Simulation summary

Compound  Symmetry  Functional  Mass-specific isochoric heat capacity at 298 K [kJ/(kg K)]
LaScTeO6  P-31c  r2SCAN meta-GGA  0.416
monoclinic SrGe2F6  #15  r2SCAN meta-GGA  0.569
triclinic Ti4CaO8  #2  r2SCAN+U  0.676
Li2C2N8·2H2O  P-1  r2SCAN+rVV10  1.11
orthorhombic SnSbF5  #57  r2SCAN+rVV10  0.465
LaI3  Cmcm  r2SCAN+rVV10  0.189
triclinic AuSb2F12  #2  r2SCAN+rVV10  0.456
perovskite sodium metaantimonate  -  r2SCAN meta-GGA  0.499
gasparite-(La) (lanthanum orthoarsenate)  -  r2SCAN meta-GGA  0.404
triclinic ordered Mg0.5Hg0.5Se  #1  r2SCAN+rVV10  0.247
RbLiZn2O3  P42/mnm  r2SCAN meta-GGA  0.523
rhombohedral YKS2  #166  r2SCAN+rVV10  0.484
cubic Zn4B6O12S  #217  r2SCAN meta-GGA  0.592
trigonal SnTiGeO6  #163  r2SCAN meta-GGA  0.479
defect-spinel dialuminum trisulfide  -  r2SCAN meta-GGA  0.706
hexagonal MoMgN2  #194  r2SCAN meta-GGA  0.453
orthorhombic mercury(II) sulfate  #31  r2SCAN meta-GGA  0.343
rhombohedral zinc carbodiimide  #166  r2SCAN meta-GGA  0.641
α-gallium(III) phosphate  -  r2SCAN meta-GGA  0.579
triclinic VIn2MgO6  #1  r2SCAN+U  0.476
Mg2BN2Cl  Pbca  r2SCAN meta-GGA  0.874
BaTeO4  P21/c  r2SCAN meta-GGA  0.348
orthorhombic CuCsS4  #19  r2SCAN+rVV10  0.419
rhombohedral BiLi6KO6  #166  r2SCAN meta-GGA  0.671